First-principles data

## KTiHf2O6 (C2/m)
GGA-PBE results
volume of the unit cell (Z = 2): 310.1 Å³
volume per atom: 15.51 Å³

## cubic rubidium borohydride (F-43m)
rVV10 results
unit cell volume: 322.8 Å³
number of formula units Z: 4
volume per atom: 13.45 Å³

## Y₆RuGa₂ (P-62m)
r²SCAN results
volume of the unit cell: 231.0 Å³
number of formula units Z: 1

## Pa4Tc7Ge6 (Im-3m)
GGA-PBEsol results
unit cell volume: 576.0 Å³
number of formula units Z: 2

## RhCo₄Ni (P3m1)
GGA-PBEsol results
volume of the unit cell (6 atoms): 66.49 Å³

## silica (I-4m2)
BKS (force field) results
unit-cell volume (30 atoms): 648.5 Å³

## SnSi4 (I41/amd)
GGA-PBEsol results
conventional cell volume (20 atoms): 451.2 Å³

## AuIn₂AsS₂ (I-4m2)
MS2 results
cell volume: 306.6 Å³
number of atoms in the cell: 12

## Ba₆Sr₂Ir (Immm)
r²SCAN results
volume of the conventional unit cell (18 atoms): 1040 Å³
volume per atom: 57.79 Å³

## GaSiO₃ (P-31m)
r²SCAN results
unit cell volume (Z = 2): 114.8 Å³

## CoIr (P-3m1)
GGA-PBEsol results
volume of the conventional unit cell: 100.6 Å³
number of formula units Z: 4
volume per atom: 12.57 Å³

## K5IrO6 (C2/m)
r²SCAN results
volume of the unit cell: 397.9 Å³
number of atoms in the cell: 24
volume per atom: 16.58 Å³